formula; space group; case; method; remark; result
BaMgAg; P4/nmm; -; HSE12s; -; density of states within about 0.2 eV of the Fermi energy 0.809 states/eV per atom
Rb3Bi(AsO4)2; P-3m1; -; DFT (r2SCAN); -; "E_hull 18 meV/atom; cohesive energy per atom 4.05 eV per atom; density ρ 4.97 g/cm3; formation energy per atom including spin-orbit coupling -1.650 eV per atom"
Ba2SrTeO6; R-3; -; HSE06+BSE; -; "ground-state direct-exciton binding energy 1.294 eV; n_BSE(589 nm) 1.977"
C14H10Hg2S2; P-1; -; r2SCAN+rVV10; -; "E_hull 397 meV/atom; cohesive energy per atom 4.71 eV per atom; density ρ 3.21 g/cm3; formation energy per atom including spin-orbit coupling 0.244 eV per atom"
ordered Mg0.5Cd0.5O; Pmmn; neutral Cd-on-Mg antisite defect (Cd_Mg), supercell of 32 atoms; DFT (r2SCAN); -; "computed largest eigenvalue gap in the neighborhood of the Fermi level 1.070 eV; computed electronic gap between occupied and empty levels 1.070 eV"
Cu7Ga; Fm-3m; -; DFT (r2SCAN); -; "Cu 3d partial density of states at the Fermi level per eV per Cu atom 0.090; Ga 4s partial density of states at the Fermi level per eV per Ga atom 0.066; Ga 4p partial density of states at the Fermi level per eV per Ga atom 0.42"
La2As; I4/mmm; -; r2SCAN+rVV10; metallic, and in good metals electrons carry most of the heat; "ratio of bulk to shear moduli (K/G) 1.61; vl 4.09 km s⁻¹; shear wave velocity 2.38 km s⁻¹; Debye-averaged speed of sound 2.64 km s⁻¹; TD 257 K; minimum phonon thermal conductivity 0.53 W/m-K"
Au2AgZn; P4/mmm; -; DFT-PBEsol; -; formation enthalpy -0.2 eV per atom
Pd4HgO8; R-3m; using the Pd4ZnO8 cell parameters; DFT (LDA); -; density of states within about 0.4 eV of the Fermi energy 0.642 states/eV per atom
cubic CuBr(110) deposited on tetragonal InGaP2(100) [zincblende (110)], fit 3; -; -; r2SCAN+rVV10; -; "ideal work of separation 0.70 J/m2; smallest atom-to-atom distance between the two slabs 2.14 Å; potential energy step across the interfacial dipole layer 0.23 eV"
CmS2Br2; C2/m; -; r2SCAN+rVV10; -; magnitude of the Cm spin magnetic moment with spin-orbit coupling 6.54 Bohr magnetons
CsBe2MnCl8; P-1; -; r2SCAN+U+rVV10 shifted to the HSE06 gap; -; "computed optical absorption onset relative to Eg 0.19 eV; direct absorption onset at α = 10 μm⁻¹ 1.49 eV; direct optical absorption coefficient α at λ = 589 nm 8.2 per μm; ideal solar conversion efficiency of a 0.5 micron thick PV cell without phonon-assisted absorption 27.2 %"
Ag3VSe2S2; Cmm2; (110) surface, ending in half a plane of Ag over Se; r2SCAN+rVV10; -; "depth of empty surface states below the conduction band minimum 0.25 eV; direction-averaged surface stress (tensile positive) 0.2 N/m"
AlB7P8; P3m1; -; DFT-PBEsol; -; formation enthalpy -0.3 eV per atom
CoNiSb4; P2/m; -; DFT (r2SCAN); -; total DOS at the Fermi energy calculated with SOC 0.26 per eV per atom
LaY2TaO7; Cmcm; temperature: 300 K; DFT (r2SCAN); -; "100 × F_cubic/F_harmonic at classical thermal displacements 14; percent of heat-carrying phonon scattering due to four-phonon processes 7; percentage of κ_lat carried by phonon coherences 13"
CaPt6CuB2; P6/mmm; -; DFT (r2SCAN); elastically unstable; "C11 307 GPa; C12 147 GPa; C13 108 GPa; C33 432 GPa; C44 -13.1 GPa"
Ga4Al2O9; P-3c1; -; DFT (r2SCAN); -; "κL along a at 300 K (BTE, r2SCAN) 11.34 W/m-K; lattice thermal conductivity along the b axis at 300 K (BTE, r2SCAN) 11.34 W/m-K; lattice thermal conductivity along the c axis at 300 K (BTE, r2SCAN) 14.92 W/m-K; phonon MFP at 50% of cumulative κL at 300 K from the Boltzmann transport equation with r2SCAN 89.4 nm; isotope-pure κph at T = 300 K, averaged over directions (BTE, r2SCAN) 12.68 W/m-K; four-phonon contribution to the total scattering rate of heat-carrying phonons at 300 K (BTE, r2SCAN) 4.5 %"
Mg2ZnTe3; Cc; -; the study of doping limits (r2SCAN+rVV10, against HSE06's band edges); -; "n-type doping limit below the conduction band minimum 0.46 eV; p-type doping limit relative to the valence band maximum 0.06 eV"
Y2Mg3Cu4; C2/m; -; DFT (r2SCAN); -; "450 nm reflectance 54 %; 550 nm reflectance 62 %; 633 nm reflectance 67 %; 650 nm reflectance 68 %"
AuAlS2; R-3m; -; DFT (r2SCAN); -; "dimensionless Fröhlich coupling strength for electrons 0.380; electron polaron binding energy 20 meV; polaron effective mass m*p (electron) 0.35 m_e; hole Fröhlich coupling constant 0.565; hole polaron stabilization energy 29 meV; polaron-renormalised hole mass 0.71 m_e"
Y4RhZn2Al (0001); R-3m; terminated by a half-occupied layer of Zn, with Y beneath; DFT (r2SCAN); -; "mean specific surface energy 1.33 J/m2; mean tensile surface stress averaged over in-plane directions 1.8 N/m"
orthorhombic Ti3B4(001) deposited on cubic HfO2(111); -; -; r2SCAN+rVV10; -; shortest nearest-neighbour distance across the interface 2.01 Å
Pd5ZnP; P4/mmm; -; DFT (r2SCAN); -; "(1/ρ)(dρ/dT) at 300 K 0.36 % per K; electrical resistivity at 77 K 2.2 μΩ·cm; ρ_wire (8 nm, 300 K, best of three axes) 21 μΩ·cm; current-weighted average electron MFP ⟨ℓ⟩ at 300 K 14 nm; Drude relaxation time at 300 K 18 fs; Wiedemann–Franz estimate of κe at T = 300 K 60 W/m-K"
bcc Li(110) deposited on L21 Co2FeSi(110), fit 4; -; -; r2SCAN+rVV10; -; "work of separation W_sep 2.17 J/m2; shortest nearest-neighbour distance across the interface 2.46 Å; contact potential -1.53 eV"
Mn3Cr3Nb2O16; P1; -; r2SCAN+U; -; "E_hull 82 meV/atom; density ρ 4.74 g/cm3"
trimanganese carbide; P6322; -; DFT (r2SCAN); -; "manganese 3d occupation number per atom 5.6; manganese 3d band centre (filled states only, Fermi level at zero) -2.97 eV; carbon 2p occupation number per atom 3.7; carbon 2p band centre (filled states only, Fermi level at zero) -4.74 eV"
C8H36N4O16P4; P-1; -; r2SCAN+rVV10; -; "oxygen 2p occupation number per atom 5.0; oxygen 2p band centre (filled states only, valence band top at zero) -2.55 eV; nitrogen 2p occupation number per atom 3.8; nitrogen 2p band centre (filled states only, valence band top at zero) -6.43 eV"
corundum-type Mg4Ta2O9; -; Ta-on-Mg antisite defect (Ta_Mg), 4d position, fractional coordinates 1/3, 2/3, 0.31; DD-RSH-CAM; -; "E_ZPL (hole capture, initial charge +2) 5.16 eV; relaxation energy for hole capture in charge state +2 1.38 eV; average phonon energy for hole capture in charge state +2 80 meV; lower-bound Huang-Rhys factor for capture of a hole by the defect with charge +2 17.2; classical hole capture barrier from the configuration coordinate diagram (initial charge +2) 2.59 eV; emission peak energy for radiative hole capture in charge state +2 3.78 eV"
ZrSeS on PtSTe; -; -; r2SCAN+rVV10; unreliable, as it has next to no gap; "areal binding energy 14.7 meV Å⁻²; interlayer separation 3.54 Å; interlayer dipole step 0.266 eV"
Mg3Cu3Ga8; Immm; -; DFT (r2SCAN); -; formation enthalpy -0.1 eV per atom
sodium cuprate(III); C2/m; temperature: 600 K; DFT (r2SCAN); -; "100 × F_cubic/F_harmonic at classical thermal displacements 23; percent of heat-carrying phonon scattering due to four-phonon processes 25; percentage of κ_lat carried by phonon coherences 5"